Calculated properties

[r2SCAN+rVV10] ordered Hg₀.₂₅Cd₀.₇₅Se in P-43m: one-dimensional rms displacement of Hg atoms at 298 K = 0.185 Å, one-dimensional rms displacement of Cd atoms at 298 K = 0.153 Å, one-dimensional rms displacement of Se atoms at 298 K = 0.134 Å
[r2SCAN] Cu₂ZrSb₂O₄Se₂ in I4/mmm: average Bader charge of Cu = 0.37 e, average Bader charge of Zr = 2.69 e, average Bader charge of Sb = 1.76 e, average Bader charge of O = -1.33 e, average Bader charge of Se = -0.82 e
[PBEsol+DMFT] Sc₄Ru₃In in P4/mmm: maximum long-time d-shell magnetic moment in the paramagnetic phase = 0.081 μ_B, maximum short-time (τ = 0) d-shell moment = 1.456 μ_B, quasiparticle mass renormalization = 1.062
[r2SCAN+U, by a search for non-collinear orders] YCu₆O₈ in Fm-3m: net moment μ_net with unconstrained spin directions = 1.02 μB per formula unit
[HSE06] Sr₄CoO₆ in R-3c: largest sphere-integrated Co moment magnitude = 1.18 μ_B
[phonons at Γ and the response to a field (r2SCAN)] ordered Sn₀.₅Ge₀.₅Te in R3m, temperature: 600, bands: hse06, carriers: electrons, doping: 19: AMSET input static dielectric constant ε_0 = 96.1, ħω_po = 17 meV
[r2SCAN+U] TlNiO3 in Pnma: resistivity–mean free path product along the worst axis = 42.4 ×10⁻¹⁶ Ω m², transport spin polarisation = 100 %
[HSE06+SOC] Bi₂Ge₃Se₆ in R3m: intrinsic carrier concentration n_i at T = 300 K = 2.5e+20 per cm³, intrinsic carrier concentration n_i at T = 600 K = 3.1e+20 per cm³, intrinsic carrier concentration n_i at T = 900 K = 3.8e+20 per cm³
[r2SCAN+rVV10] RuZnSb₆ in C2/m: V_zz at the Ru nucleus = 2.28 ×10²¹ V/m², Ru quadrupolar asymmetry parameter η_Q = 0.39, magnitude of the Ru quadrupole coupling constant = 25.3 MHz, Ru NQR frequency ν_NQR (highest line) = 7.38 MHz, V_zz at the Zn nucleus = 0.93 ×10²¹ V/m², Zn quadrupolar asymmetry parameter η_Q = 0.47
[r2SCAN] AlSbO₄ in I4₁md, temperature: 300: κ_L along c at 300 K (r2SCAN-BTE) = 31.19 W/(m K)
[r2SCAN+SOC] SrMgH₄ in Cmc2₁, hole transport: (S²σ/τ)_max at T = 300 K = 7.6 ×10¹⁰ W/(m K² s), (S²σ/τ)_max at T = 600 K = 20 ×10¹⁰ W/(m K² s), (S²σ/τ)_max at T = 900 K = 34 ×10¹⁰ W/(m K² s)
[PBEsol] CrFe₂Rh in I4/mmm (remark: doubtful): aggregate compressional wave velocity V_P = 5.469 km s⁻¹, shear sound speed (polycrystalline) = 3.488 km s⁻¹, θ_D from elastic constants = 501.2 K
[r2SCAN] YPd₂CuAl₄ in R-3m: V_zz at the Y nucleus = 0.45 ×10²¹ V/m², Y quadrupolar asymmetry parameter η_Q = 0.00, V_zz at the Cu nucleus = -0.95 ×10²¹ V/m², Cu quadrupolar asymmetry parameter η_Q = 0.00, magnitude of the Cu quadrupole coupling constant = 5.08 MHz, Cu NQR frequency ν_NQR (highest line) = 2.54 MHz
[HSE06] ZrSiO₄ in I4₁/amd, aluminum–yttrium complex (Al_Si–Y_Zr) (remark: the host may rearrange around Al_Si–Y_Zr(+1)): pairing energy (> 0 is attractive) for (Al_Si–Y_Zr)⁺ from Al_Si⁺ + Y_Zr⁰ = 0.15 eV
[anisotropic Eliashberg theory in r2SCAN] C49 TiSi₂: anisotropic Migdal–Eliashberg critical temperature T_c (r²SCAN, SOC-corrected where applicable) = 0.0 K
[r2SCAN] Ca₈CuSn₂ in C2/m: resistivity–mean free path product along the worst axis = 67.4 ×10⁻¹⁶ Ω m²